ruthenium in I4/mmm, no. 139 / DFT-PBE / unit cell volume (2 atoms) 28.51 Å³ / volume per atom 14.26 Å³
ZnInGaS4 in I-4, no. 82 / DFT-r2SCAN / cell volume (Z = 2) 314.0 Å³
NaCa3Ta2O9 in P-3m1, no. 164 / MACE-MPA-0 (machine-learned potential) / unit cell volume (Z = 1) 204.0 Å³
CsKCa2Sb2 in P4mm, no. 99 / DFT (LDA) / unit-cell volume (6 atoms) 228.0 Å³
TaZn3 in P-6m2, no. 187 / MS2 / unit cell volume (4 atoms) 60.33 Å³
Co5Ni5B2 in F-43m, no. 216 / DFT-PBE / cell volume V 955.2 Å³ / number of atoms in the cell 96 / volume per atom 9.950 Å³
Ni3Bi in Fmmm, no. 69 / DFT-r2SCAN / cell volume 216.8 Å³ / number of formula units Z 4 / volume per atom 13.55 Å³
InGa3TeSe3 in P3m1 / PBE+D3(BJ) / unit cell volume 215.5 Å³ / number of formula units Z 1
Bi8Te9 in R-3m, no. 166 / GFN1-xTB (tight binding) / conventional cell volume (hexagonal axes, 51 atoms) 1573 Å³ / volume per atom 30.84 Å³
NbMo3 in Fm-3m / DFT-PBEsol / unit-cell volume 252.8 Å³ / number of formula units Z 4
K6Mn2Mo5O20 in P1 / r2SCAN+U / cell volume V 584.8 Å³ / number of atoms in the cell 33 / volume per atom 17.72 Å³
ScTi3N4 in Cmmm, no. 65 / DFT-r2SCAN / volume of the unit cell 158.0 Å³ / number of formula units Z 2 / volume per atom 9.876 Å³
MgCuPCl in Pmm2, no. 25 / SevenNet-0 (machine-learned potential) / unit cell volume 84.28 Å³ / number of atoms in the cell 4
V8Ru in I4/mmm, no. 139 / DFT-r2SCAN / unit cell volume (18 atoms) 237.3 Å³
IrSiAs in Pmn21, no. 31 / DFT-r2SCAN / unit cell volume (6 atoms) 97.74 Å³ / volume per atom 16.29 Å³
Mg3NiO4 in I4/mmm / r2SCAN+U+rVV10 / unit cell volume (32 atoms) 293.1 Å³